DFT-PBEsol predicts that the (001) surface of TiSb2 (space group C2/m) has a surface energy σ of 0.31 J/m².
DFT-r2SCAN predicts that the (310) surface of CeSiO4 (space group I41/amd) has a surface energy σ of 0.96 J/m².
DFT-r2SCAN predicts that the (111) surface of Li4PbO4 (space group Cmcm) (ending in O over 3 Li) has a surface energy σ of 1.00 J/m².
DFT-r2SCAN gives the (001) surface of Ta2Ir5Pd (space group P4/mmm) a surface energy σ of 3.13 J/m².
DFT-r2SCAN predicts that the (111) surface of Cs2TlGeTe4 (space group C2) has a surface energy σ of 0.18 J/m².
r2SCAN+rVV10 predicts that the Sn3NaSe4(001) surface (space group I4/mmm, tetragonal) has a surface energy σ of 0.34 J/m².
DFT-r2SCAN gives the (201) surface of CaAlRhO4 (space group Pnma) a surface energy σ of 1.77 J/m².
DFT-r2SCAN gives the (010) surface of Sc3Zr4Ir4Cu3Sn3Sb4 (space group C2) (remark: may be polar) a surface energy σ of 1.75 J/m².
DFT (LDA) gives the (100) surface of CdGe2O5 (space group P-1) (9.7 Å film) (remark: doubtful: it includes the strain energy of another functional's geometry) a surface energy σ of 1.34 J/m².
WC predicts that the In4Ni2Mg(11-20) surface (space group R-3m, rhombohedral) (10.7 Å thick layer) (remark: doubtful: it includes the strain energy of another functional's geometry) has a surface energy σ of 1.05 J/m².
DFT-r2SCAN gives the Sc3P2(101) surface (space group Pnma, orthorhombic) (P (out of Sc2P) termination above 2 Sc (out of Sc2P) and ScP) a surface energy σ of 1.25 J/m².
r2SCAN+rVV10 gives the (10-17) surface of Bi3InTe6 (space group R3m) (remark: may be polar) a surface energy σ of 0.47 J/m².
HSE12s gives the Cu4HfY(101) surface (space group P4/mmm, tetragonal) (9.3 Å thick layer) (remark: doubtful: it includes the strain energy of another functional's geometry) a surface energy σ of 1.78 J/m².
rev-vdW-DF2 gives the Al4Ir2Mn(0001) surface (space group R-3m, rhombohedral) (13.4 Å thick layer) (remark: doubtful: it includes the strain energy of another functional's geometry) a surface energy σ of 1.82 J/m².
DFT-r2SCAN predicts that the Al2BeC2(100) surface (space group P-4m2, tetragonal) has a surface energy σ of 1.83 J/m².
DFT-r2SCAN gives the SnSr4Se2S3(121) surface (space group Imm2, orthorhombic) a surface energy σ of 0.37 J/m².
HSE03 gives the ordered Ga0.5Al0.5As0.5Sb0.5(010) surface (space group Cm, monoclinic) (8.0 Å thick layer) (remark: doubtful: it includes the strain energy of another functional's geometry) a surface energy σ of 0.42 J/m².
PET-OMat-S (machine-learned potential) gives the ordered ZnS0.25Se0.75(11-20) surface (space group P3m1, trigonal) (3.9 Å thick layer) a surface energy σ of 0.22 J/m².
DFT-r2SCAN gives the BiBaO2Cl(130) surface (space group Cmcm, orthorhombic) (BiO2Cl termination above Ba) a surface energy σ of 0.38 J/m².
DFT-r2SCAN predicts that the Be3W2Si(001) surface (space group Cmcm, orthorhombic) has a surface energy σ of 2.48 J/m².
DFT-r2SCAN gives the TaThN3(100) surface (space group Pnma, orthorhombic) a surface energy σ of 1.46 J/m².
DFT-r2SCAN gives the Ga2SrSb2(110) surface (space group P2/m, monoclinic) a surface energy σ of 0.53 J/m².
DFT-r2SCAN gives the elpasolite InLiK2F6(100) surface a surface energy σ of 0.43 J/m².
r2SCAN+rVV10 predicts that the ordered InAs0.25P0.75(100) surface (space group Pmn21, orthorhombic) has a surface energy σ of 0.73 J/m².
DFT-r2SCAN gives the LaPbTlSi3O9(010) surface (space group P-1, triclinic) a surface energy σ of 0.33 J/m².
DFT-r2SCAN gives the diyttrium carbide(01-12) surface (space group P-3m1, trigonal) a surface energy σ of 0.99 J/m².
BEEF-vdW gives the (110) surface of RhCoNiAl3 (space group P4mm) (4.1 Å film) (remark: doubtful: it includes the strain energy of another functional's geometry) a surface energy σ of 1.96 J/m².
DFT-r2SCAN gives the (210) surface of Nb5AlSn2 (space group I4/mcm) a surface energy σ of 2.04 J/m².
DFT-r2SCAN predicts that the Zn3Ni2Si(331) surface (space group Fd-3m, cubic) (ISPIN = 1) has a surface energy σ of 1.64 J/m².
r2SCAN+rVV10 gives the Al4SiC4(0001) surface (space group P63mc, hexagonal) a surface energy σ of 1.34 J/m².
DFT-r2SCAN predicts that the (100) surface of NaAg7Cd16Ga8S32 (space group Cm) has a surface energy σ of 0.41 J/m².
DFT-r2SCAN predicts that the (001) surface of Mg2TiO4 (space group P2/c) has a surface energy σ of 1.17 J/m².